DFT results

We ran r²SCAN+rVV10 on Hg5Re2O10 (space group P21/c) and found that its field gradient Vzz (Re) is 9.03 ×10²¹ V/m², its field gradient's asymmetry (Re) is 0.62, its quadrupole coupling size (Re) is 424 MHz and its highest NQR line (Re) is 119 MHz. We ran r2SCAN on Cs₂O₄PbZr (space group Pmmn, orthorhombic) and found that its field gradient Vzz (Zr) is -6.03 ×10²¹ V/m², its field gradient's asymmetry (Zr) is 0.10, its quadrupole coupling size (Zr) is 25.7 MHz and its highest NQR line (Zr) is 7.69 MHz. When Ca₂F₈Si (space group C2/m, monoclinic) is calculated with r2SCAN, the field gradient Vzz (Ca) is 3.49 ×10²¹ V/m², the field gradient's asymmetry (Ca) is 0.40, the quadrupole coupling size (Ca) is 3.44 MHz, the highest NQR line (Ca) is 0.726 MHz, the field gradient Vzz (Si) is -2.79 ×10²¹ V/m² and the field gradient's asymmetry (Si) is 0.14. When CrPN3 (space group Amm2) is calculated with r2SCAN, the field gradient Vzz (Cr) is 11.9 ×10²¹ V/m², the field gradient's asymmetry (Cr) is 0.56, the quadrupole coupling size (Cr) is 43.1 MHz, the highest NQR line (Cr) is 22.6 MHz, the field gradient Vzz (P) is -4.26 ×10²¹ V/m² and the field gradient's asymmetry (P) is 0.44. When GeRhTe (space group P2₁/c, monoclinic) is calculated with r2SCAN, the field gradient Vzz (Te) is -5.47 ×10²¹ V/m² and the field gradient's asymmetry (Te) is 0.77. We ran r2SCAN on Co₂MoNb₂Ta (space group Fmm2, orthorhombic) and found that its field gradient Vzz (Co) is -1.22 ×10²¹ V/m², its field gradient's asymmetry (Co) is 0.98, its quadrupole coupling size (Co) is 12.4 MHz and its highest NQR line (Co) is 2.39 MHz. When GaPd₂Sr₅ (space group I4/mcm, tetragonal) is calculated with r2SCAN, the field gradient Vzz (Pd) is -7.05 ×10²¹ V/m², the field gradient's asymmetry (Pd) is 0.10, the quadrupole coupling size (Pd) is 112 MHz, the highest NQR line (Pd) is 33.7 MHz, the field gradient Vzz (Ga) is -0.08 ×10²¹ V/m² and the field gradient's asymmetry (Ga) is 0.00. We ran r²SCAN+rVV10 on C₁₂H₂₂N₂O₂S₂ (space group P1̄, triclinic) and found that its field gradient Vzz (O) is -14.6 ×10²¹ V/m², its field gradient's asymmetry (O) is 0.30, its quadrupole coupling size (O) is 9.07 MHz, its highest NQR line (O) is 2.67 MHz, its field gradient Vzz (N) is -8.85 ×10²¹ V/m² and its field gradient's asymmetry (N) is 0.01. We ran r²SCAN+rVV10 on C₁₈H₁₄F₄I₂N₂S₂ (space group P1̄, triclinic) and found that its field gradient Vzz (N) is -6.33 ×10²¹ V/m², its field gradient's asymmetry (N) is 0.20, its quadrupole coupling size (N) is 3.13 MHz, its highest NQR line (N) is 2.51 MHz, its field gradient Vzz (S) is 16.4 ×10²¹ V/m² and its field gradient's asymmetry (S) is 0.73. We ran r2SCAN on Ca₂Mg₄Sr₃ (space group P3̄m1, trigonal) and found that its field gradient Vzz (Ca) is 0.25 ×10²¹ V/m², its field gradient's asymmetry (Ca) is 0.00, its quadrupole coupling size (Ca) is 0.247 MHz and its highest NQR line (Ca) is 0.053 MHz. When Ag₂CuS₄Si (space group I4̄, tetragonal) is calculated with r2SCAN, the field gradient Vzz (Cu) is -0.26 ×10²¹ V/m², the field gradient's asymmetry (Cu) is 0.00, the quadrupole coupling size (Cu) is 1.40 MHz, the highest NQR line (Cu) is 0.700 MHz, the field gradient Vzz (Si) is -0.06 ×10²¹ V/m² and the field gradient's asymmetry (Si) is 0.00. We ran r2SCAN on MgPd₄Pt₄ (space group I4/mmm, tetragonal) and found that its field gradient Vzz (Mg) is 0.22 ×10²¹ V/m², its field gradient's asymmetry (Mg) is 0.00, its quadrupole coupling size (Mg) is 1.04 MHz, its highest NQR line (Mg) is 0.311 MHz and its field gradient Vzz (Pd) is 1.39 ×10²¹ V/m². When Hg₂RbSe₄Tl (space group I222, orthorhombic) is calculated with r²SCAN+rVV10, the field gradient Vzz (Se) is -35.7 ×10²¹ V/m² and the field gradient's asymmetry (Se) is 0.44. We ran r²SCAN+rVV10 on BaS₆Sn₃ (space group P2₁/m, monoclinic) and found that its field gradient Vzz (Ba) is 5.86 ×10²¹ V/m², its field gradient's asymmetry (Ba) is 0.25, its quadrupole coupling size (Ba) is 33.4 MHz and its highest NQR line (Ba) is 16.9 MHz. When F₂OTi (space group P4/mmm, tetragonal) is calculated with r2SCAN, the field gradient Vzz (Ti) is -15.9 ×10²¹ V/m², the field gradient's asymmetry (Ti) is 0.00, the quadrupole coupling size (Ti) is 95.0 MHz, the highest NQR line (Ti) is 20.3 MHz, the field gradient Vzz (O) is -0.75 ×10²¹ V/m² and the field gradient's asymmetry (O) is 0.00. We ran r2SCAN on PtTi₂Zn (space group I4/mmm, tetragonal) and found that its field gradient Vzz (Ti) is 1.26 ×10²¹ V/m², its field gradient's asymmetry (Ti) is 0.00, its quadrupole coupling size (Ti) is 7.53 MHz, its highest NQR line (Ti) is 1.61 MHz, its field gradient Vzz (Zn) is -3.95 ×10²¹ V/m² and its field gradient's asymmetry (Zn) is 0.00. We ran r²SCAN+rVV10 on Cl₆Cs₂GeLi₂ (space group C2/m, monoclinic) and found that its field gradient Vzz (Cs) is 1.12 ×10²¹ V/m², its field gradient's asymmetry (Cs) is 0.82, its quadrupole coupling size (Cs) is 0.093 MHz, its highest NQR line (Cs) is 0.019 MHz, its field gradient Vzz (Li) is 0.27 ×10²¹ V/m² and its field gradient's asymmetry (Li) is 0.01. When BaCaPdAg (space group R3m) is calculated with r2SCAN, the field gradient Vzz (Ba) is -4.56 ×10²¹ V/m², the field gradient's asymmetry (Ba) is 0.00, the quadrupole coupling size (Ba) is 26.0 MHz, the highest NQR line (Ba) is 13.0 MHz, the field gradient Vzz (Ca) is 4.72 ×10²¹ V/m² and the field gradient's asymmetry (Ca) is 0.00. We ran r²SCAN+rVV10 on FrLuPo2 (space group R-3m) and found that its field gradient Vzz (Po) is -1.76 ×10²¹ V/m² and its field gradient's asymmetry (Po) is 0.00. When hexagonal close-packed Eu is calculated with r2SCAN, the field gradient Vzz (Eu) is 1.88 ×10²¹ V/m², the field gradient's asymmetry (Eu) is 0.00, the quadrupole coupling size (Eu) is 41.1 MHz and the highest NQR line (Eu) is 12.3 MHz. When PtZnGa (space group P42/mmc) is calculated with r2SCAN, the field gradient Vzz (Zn) is 0.47 ×10²¹ V/m², the field gradient's asymmetry (Zn) is 0.00, the quadrupole coupling size (Zn) is 1.39 MHz, the highest NQR line (Zn) is 0.417 MHz, the field gradient Vzz (Ga) is 0.72 ×10²¹ V/m² and the field gradient's asymmetry (Ga) is 0.00. We ran r²SCAN+rVV10 on LiMgPo₂Rb (space group I4̄m2, tetragonal) and found that its field gradient Vzz (Po) is -23.2 ×10²¹ V/m² and its field gradient's asymmetry (Po) is 0.55. We ran r²SCAN+rVV10 on CsSe₃TiTl (space group C2/m, monoclinic) and found that its field gradient Vzz (Cs) is 2.38 ×10²¹ V/m², its field gradient's asymmetry (Cs) is 0.77, its quadrupole coupling size (Cs) is 0.198 MHz, its highest NQR line (Cs) is 0.040 MHz, its field gradient Vzz (Tl) is 14.8 ×10²¹ V/m² and its field gradient's asymmetry (Tl) is 0.56. We ran r2SCAN on LaAu5In (space group I-4m2) and found that its field gradient Vzz (La) is -3.50 ×10²¹ V/m², its field gradient's asymmetry (La) is 0.00, its quadrupole coupling size (La) is 17.4 MHz, its highest NQR line (La) is 3.73 MHz, its field gradient Vzz (In) is -5.61 ×10²¹ V/m² and its field gradient's asymmetry (In) is 0.00. When YCuGa (space group C2/m) is calculated with r2SCAN, the field gradient Vzz (Ga) is 6.01 ×10²¹ V/m², the field gradient's asymmetry (Ga) is 0.36, the quadrupole coupling size (Ga) is 24.9 MHz and the highest NQR line (Ga) is 12.7 MHz. We ran r2SCAN on Mg₁₂RhZn₆ (space group R3̄, rhombohedral) and found that its field gradient Vzz (Rh) is 3.58 ×10²¹ V/m², its field gradient's asymmetry (Rh) is 0.00, its field gradient Vzz (Zn) is -4.74 ×10²¹ V/m², its field gradient's asymmetry (Zn) is 0.49, its quadrupole coupling size (Zn) is 14.0 MHz and its highest NQR line (Zn) is 4.02 MHz. When ScAuZn (space group Immm) is calculated with r2SCAN, the field gradient Vzz (Sc) is 0.56 ×10²¹ V/m², the field gradient's asymmetry (Sc) is 0.66, the quadrupole coupling size (Sc) is 3.00 MHz, the highest NQR line (Sc) is 0.613 MHz, the field gradient Vzz (Zn) is 10.6 ×10²¹ V/m² and the field gradient's asymmetry (Zn) is 0.12. When C₁₂H₁₄CdCl₂N₂ (space group P2₁/c, monoclinic) is calculated with r²SCAN+rVV10, the field gradient Vzz (Cl) is -6.28 ×10²¹ V/m², the field gradient's asymmetry (Cl) is 0.13, the quadrupole coupling size (Cl) is 12.4 MHz and the highest NQR line (Cl) is 6.22 MHz. We ran r2SCAN on AcGeN₅Th₂ (space group I4/mcm, tetragonal) and found that its field gradient Vzz (Ac) is -14.2 ×10²¹ V/m², its field gradient's asymmetry (Ac) is 0.00, its field gradient Vzz (Th) is -25.3 ×10²¹ V/m², its field gradient's asymmetry (Th) is 0.61, its quadrupole coupling size (Th) is 1903 MHz and its highest NQR line (Th) is 537 MHz. We ran r2SCAN on Ag₆BaZn₂ (space group P4/mmm, tetragonal) and found that its field gradient Vzz (Ba) is -2.22 ×10²¹ V/m², its field gradient's asymmetry (Ba) is 0.00, its quadrupole coupling size (Ba) is 12.6 MHz, its highest NQR line (Ba) is 6.32 MHz, its field gradient Vzz (Zn) is -2.09 ×10²¹ V/m² and its field gradient's asymmetry (Zn) is 0.00. When C₂₆H₄₀P₂ (space group P1̄, triclinic) is calculated with r²SCAN+rVV10, the field gradient Vzz (P) is -12.4 ×10²¹ V/m² and the field gradient's asymmetry (P) is 0.14. When IrLaP₂Ru (space group P4/nmm, tetragonal) is calculated with r2SCAN, the field gradient Vzz (La) is -1.46 ×10²¹ V/m², the field gradient's asymmetry (La) is 0.00, the quadrupole coupling size (La) is 7.30 MHz, the highest NQR line (La) is 1.56 MHz and the field gradient's asymmetry (Ru) is 0.00.